Simulation summary

[r2SCAN] Y5RuGe2 in Pnma: unit-cell volume = 790.7 Å³, number of formula units Z = 4, volume per atom = 24.71 Å³
[r²SCAN+rVV10] PdAlF₇ in P2₁/c: unit-cell volume = 404.6 Å³, number of atoms in the cell = 36
[LDA] Al₄PAs₂Sb in I4̄: unit-cell volume = 369.9 Å³, number of atoms in the cell = 16
[HSEsol] Nd3Ga3Ge2O10S3 in P-62c: unit-cell volume = 627.9 Å³, number of formula units Z = 2, volume per atom = 14.95 Å³
[r2SCAN] CsPbBr₃ in R3̄c: unit-cell volume (hexagonal axes) = 1229 Å³, number of formula units Z = 6
[r²SCAN+U+rVV10] W₂MoO₇ in P2₁: unit-cell volume = 469.2 Å³, number of formula units Z = 4
[MACE-MPA-0 (machine-learned potential)] Hg₈Se₂Te₃S₃ in Pm: unit-cell volume = 508.7 Å³, number of atoms in the cell = 16, volume per atom = 31.80 Å³
[HSE06] TlCa₅Ge₉O₂₄ in P1: unit-cell volume = 919.6 Å³, number of atoms in the cell = 78
[r2SCAN] CrB₂ in R3̄m: unit-cell volume (hexagonal axes) = 139.5 Å³, number of atoms in the cell = 18
[PET-OMAD-S+D3(BJ) (machine-learned potential)] Ga₅AlAs₆ in P3m1: unit-cell volume = 264.4 Å³, number of formula units Z = 1
[r²SCAN+rVV10] KPb₃Te₄ in Cmmm: unit-cell volume = 557.1 Å³, number of formula units Z = 2
[LDA] MgPtPd₂ in P4/mmm: unit-cell volume = 58.04 Å³, number of formula units Z = 1
[HSE12s] NbAl in Pnma: unit-cell volume = 132.7 Å³, number of formula units Z = 4
[PBE] Hf2TaC2N in P3m1: unit-cell volume = 71.21 Å³, number of atoms in the cell = 6
[WC] CaCl2 in P42/mnm: unit-cell volume (Z = 2) = 168.4 Å³
[r2SCAN] ZrTiSi in P4/nmm: unit-cell volume = 106.4 Å³, number of formula units Z = 2, volume per atom = 17.73 Å³
[B3PW91] CaPbTe₂ in P4/mmm: unit-cell volume (4 atoms) = 135.8 Å³
[PET-OMat-S+D3(BJ) (machine-learned potential)] SiO₂ in C2: unit-cell volume (24 atoms) = 412.3 Å³, volume per atom = 17.18 Å³
[PBEsol] WO₃ in Pbcm: unit-cell volume = 222.4 Å³, number of atoms in the cell = 16
[r2SCAN] Zr3Ru2OsB3 in Amm2: unit-cell volume = 479.5 Å³, number of atoms in the cell = 36
[r²SCAN+D3(BJ)] GaB₂N₃ in R32: unit-cell volume (hexagonal axes) = 387.6 Å³, number of formula units Z = 6
[rVV10] C9Cl5N in P-1: unit-cell volume = 506.7 Å³, number of atoms in the cell = 30
[HSE06+D3] InGa₂Te₃ in C2/m: unit-cell volume (24 atoms) = 782.3 Å³
[GFN1-xTB (tight binding)] Pb₄SnTe₅ in R3̄m: unit-cell volume (hexagonal axes) = 874.6 Å³, number of atoms in the cell = 30